At the DFT-r2SCAN level, Zr3GeO in Cmcm, orthorhombic shows a C11 of 238 GPa, a C12 of 125 GPa, a C13 of 116 GPa, a C22 of 208 GPa, a C23 of 103 GPa and a C33 of 312 GPa.

At the DFT-r2SCAN level, CaIrZn in Imma, orthorhombic shows a C11 of 144 GPa, a C12 of 66.2 GPa, a C13 of 94.0 GPa, a C22 of 205 GPa, a C23 of 95.5 GPa and a C33 of 165 GPa.

At the DFT-r2SCAN level, Zr4RhPd3 in Pm, monoclinic shows a C46 of 1.1 GPa.

According to DFT-r2SCAN, ScZr2Rh4Zn in R-3m, rhombohedral (remark: elastically unstable) has a C11 of 236 GPa, a C12 of 164 GPa, a C13 of 130 GPa, a C33 of 264 GPa, a C44 of 8.7 GPa and a C14 of -37.2 GPa.